Computed values

HSE06+SOC gives p-type carriers in Sr5As4 [Cmce] a Seebeck coefficient at 600 K (doping 1e+18 per cm³) of 596 μV/K, a Seebeck coefficient at 600 K (doping 1e+19 per cm³) of 398 μV/K, a Seebeck coefficient at 600 K (doping 1e+20 per cm³) of 201 μV/K and a Seebeck coefficient at 600 K (doping 1e+21 per cm³) of 35 μV/K.
r²SCAN gives CuGeF6 [P-1] a hole mass (at 22° from the normal to the ab plane) of 8.2 m_e and a hole mass (at 4° from a) of 36 m_e.
r²SCAN predicts that SnLaCa2N [P4/mmm] has a states at the Fermi level of 0.025 per eV per atom.
HSE gives GaNb2Ta [P4/mmm] a lowest optical phonon at the zone centre (negative if imaginary) of 152.0 cm⁻¹.
r²SCAN gives InLiSi2O6 clinopyroxene (evaluated at temperature T = 600 K) a frequency below which heat is carried in 100 nm grains (50%) of 86 cm-1 and a frequency below which heat is carried in 100 nm grains (90%) of 520 cm-1.
r²SCAN gives LiThPdGe2 [I-4m2] a formation energy of -0.8 eV per atom.
r²SCAN gives BiPd5Sc6 [Immm] a unscreened plasma energy of free electrons of 3.93 eV, a least unscreened plasma energy over polarisations of 3.62 eV, a lowest plasmon of 12.35 eV, a plasmonic quality −ε1/ε2 at 633 nm of 0.24, a sunlight absorbed by an opaque piece of 45 % and a daylight through a 10 nm film of 51 %.
r²SCAN predicts that BiHf3 [Pm-3n] has a density of 13.89 g/cm³, a mean distance to the nearest neighbour of 2.896 Å, a lattice constant a of 5.625 Å and a mean distance from the Hf site to its 14 nearest neighbours of 3.269 Å.
PET-MAD-S 1.6 (machine-learned potential) predicts that AlSc2Zr [P4/mmm] has an elastic constant C44 of 70.89 GPa, a Poisson's ratio (Hill average) of 0.225, a longitudinal speed of sound in a polycrystal of 5.834 km/s, a transverse speed of sound in a polycrystal of 3.475 km/s and an elastic Debye temperature of 409.9 K.
r2SCAN+rVV10 gives HgBiKBr6 [P312] an electrons per atom (filled shells, K 3p) of 6.0, a band centre from the valence band top (filled shells, K 3p) of -11.94 eV, an electrons per atom (filled shells, Bi 6s) of 2.0, a band centre from the valence band top (filled shells, Bi 6s) of -9.14 eV, an electrons per atom (filled shells, Bi 6p) of 2.0 and an electrons per atom (filled shells, Hg 5d) of 10.
r2SCAN+U predicts that MoV3O6 [Ia-3] has a magnetisation with spins free to turn of 0.00 T and a lead of the lowest order, collinear or not, over parallel spins of 17 meV per magnetic atom.
r2SCAN+rVV10 gives Mn4BaSb12 [Im-3] a bulk modulus of 43 GPa.
the Bethe-Salpeter equation (on r2SCAN's bands) gives SbOCl2 [Fddd] a binding energy of the lowest singlet exciton by the Bethe-Salpeter equation of 0.385 eV, a height of the lowest singlet exciton above the lowest triplet of 73.6 meV, a best-polarised oscillator strength of the first bright exciton of 13.9 per nm³, a total oscillator strength of the first bright exciton of 4.64 per nm³, a separation of the lowest singlet from the first that isn't dark of 33 meV and a height of the first bright exciton above the lowest singlet of 33 meV.
r²SCAN predicts that ZrGaF5 [P2_1/c] has a bulk modulus of 43 GPa.
PET-OMAD-S (machine-learned potential) predicts that Ti6ZnSn [Pm-3] has a volume of 16 Å³ per atom.
r²SCAN gives Cu2Ag5 [I4/mmm] a resistivity times mean free path along worst axis of 9.08 ×10⁻¹⁶ Ω m².
r2SCAN+rVV10+SOC gives ordered Ba0.5Ca0.5F2 [I4_1/amd] a formation energy of -4.2 eV per atom.
GGA-PBEsol predicts that ZnCr2B [P6_3/mmc] has a bulk modulus of 172 GPa.
r2SCAN with HSE06 band edges predicts that a silicon dopant on a gallium site in wolframite-type TaGaO4 [P2/c] (defect formation energy minimized over growth conditions) has a formation energy with Fermi level at valence band top (charge +1) of -2.67 eV, a formation energy with Fermi level at valence band top (charge 0) of 1.82 eV and a formation energy with Fermi level at valence band top (charge -1) of 6.81 eV.
r²SCAN gives IrScLa [Pnma] a states at Fermi level with spin-orbit coupling of 0.88 per eV per atom and a cohesive energy with spin-orbit coupling of 5.52 eV/atom.
r²SCAN gives In2Ge2O7 [Fd-3m] a rms displacement along one axis at 298 K (In) of 0.083 Å, a rms displacement along one axis at 298 K (Ge) of 0.054 Å and a rms displacement along one axis at 298 K (O) of 0.075 Å.
r2SCAN+rVV10 predicts that antifluorite Ag2Te has a net magnetic moment of 0.0 μB per atom.
DFT-LDA predicts that GaSCl [Amm2] (+1.5% biaxial strain in the (001) plane, other dimensions held) (remark: doubtful: it relaxed to a cell whose proportions differ from the given one's by over 8%) has an energy relative to the unstrained cell of 2.243 meV/atom and a mean in-plane stress, positive in tension of 1.252 GPa.
r²SCAN gives Hf2Pd4Au3 [C2/m] a field gradient Vzz (Hf) of 4.61 ×10²¹ V/m², a quadrupole coupling size (Hf) of 376 MHz and a highest NQR line (Hf) of 79.6 MHz.